First-principles data

According to PBEsol, Ru₂TiCN₂ (#8) has a cell volume of 122.9 Å³, a number of atoms in the cell of 12 and a volume per atom of 10.24 Å³.

According to r²SCAN, InPd₂Ba₂ (#65) has a unit-cell volume (10 atoms) of 295.0 Å³.

According to LDA, lanthanum fluoride sulfide (#187) has a cell volume V of 56.75 Å³ and a number of formula units Z of 1.

According to r²SCAN+rVV10, HgTa₂C (#194) has a cell volume of 121.9 Å³ and a number of atoms in the cell of 8.

At the PBE level, ordered Sn₀.₂₅Si₀.₂₅Ge₀.₅ (#115) shows a unit-cell volume (4 atoms) of 102.9 Å³.

At the PBE level, ordered Cd₀.₂₅Zn₀.₇₅Te (#156) shows a cell volume V of 249.7 Å³, a number of atoms in the cell of 8 and a volume per atom of 31.21 Å³.

At the HSE12 level, TaVFe (P4/nbm) shows a cell volume (Z = 8) of 338.3 Å³.

According to RPBE, TiNbSr₂O₆ (#123) has a cell volume (Z = 1) of 131.1 Å³.

According to r²SCAN+rVV10, Na3BiCl6 (R-3) has a unit cell volume (hexagonal axes) of 802.2 Å³ and a number of formula units Z of 3.

According to r²SCAN+rVV10, YTlCs₂I₆ (#14) has a volume of the conventional unit cell (20 atoms) of 939.8 Å³.

At the SCAN level, ZnHoCsTe₃ (#63) shows a cell volume (24 atoms) of 866.2 Å³ and a volume per atom of 36.09 Å³.

According to r²SCAN, GaCuSrP₂ (#74) has a unit-cell volume (40 atoms) of 777.2 Å³ and a volume per atom of 19.43 Å³.

At the WC level, ordered Mg₀.₂₅Zn₀.₇₅O (#215) shows a volume of the unit cell of 95.61 Å³ and a number of atoms in the cell of 8.

At the r²SCAN level, RaMgGe (P4/nmm) shows a unit cell volume of 183.0 Å³ and a number of formula units Z of 2.

According to PBE+rVV10L, Hf2Au (I4/mmm) has a unit-cell volume of 121.9 Å³ and a number of formula units Z of 2.

According to r²SCAN+rVV10, AlCd₄PTe₄ (#4) has a cell volume V of 2524 Å³, a number of formula units Z of 8 and a volume per atom of 31.55 Å³.

According to PBEsol, InHfMg₂ (#12) has a conventional cell volume (8 atoms) of 165.1 Å³ and a volume per atom of 20.63 Å³.

At the r²SCAN+rVV10 level, Ir₂S₇ (#59) shows a cell volume V (Z = 2) of 389.5 Å³.

According to PBE, InTlCs₂I₄ (#10) has a unit cell volume of 417.3 Å³ and a number of formula units Z of 1.

At the r²SCAN level, ZrScNaO₄ (#26) shows a volume of the unit cell of 341.0 Å³, a number of atoms in the cell of 28 and a volume per atom of 12.18 Å³.

According to PET-MAD-S 1.6 (machine-learned potential), cubic perovskite cesium calcium fluoride has a volume of the unit cell of 92.15 Å³ and a number of formula units Z of 1.

At the SevenNet-l3i5 (machine-learned potential) level, Fe₇NbTa₅ (#160) shows a volume of the unit cell (hexagonal axes, 39 atoms) of 548.0 Å³.

At the PBEsol level, NbZr₂C₃ (#194) shows a unit cell volume (12 atoms) of 145.0 Å³.

At the rev-vdW-DF2 level, KInTe₂O₆ (#62) shows a unit cell volume (Z = 4) of 641.2 Å³ and a volume per atom of 16.03 Å³.

At the r²SCAN level, Mo₃Ti (#123) shows a conventional cell volume of 62.21 Å³, a number of formula units Z of 1 and a volume per atom of 15.55 Å³.

According to r²SCAN+D3(BJ), C₃₄H₂₄Se₂ (#15) has a volume of the conventional unit cell of 2357 Å³ and a number of formula units Z of 4.

According to r²SCAN, W₂TaMo₂N₅ (#156) has a unit cell volume of 102.7 Å³, a number of formula units Z of 1 and a volume per atom of 10.27 Å³.

At the MACE-MPA-0+D3(BJ) (machine-learned potential) level, solid hydrogen peroxide (HO) shows a cell volume (Z = 8) of 141.0 Å³.

At the rev-vdW-DF2 level, V₂Se (#129) shows a cell volume V of 95.79 Å³ and a number of formula units Z of 2.

According to HSE06, ZnSc₂YN (#123) has a unit-cell volume of 92.76 Å³ and a number of formula units Z of 1.

At the r²SCAN level, stannite MnCu₂GeSe₄ shows a unit cell volume (Z = 2) of 357.0 Å³.

At the r²SCAN level, NiMoTi₂ (#123) shows a cell volume of 58.30 Å³ and a number of formula units Z of 1.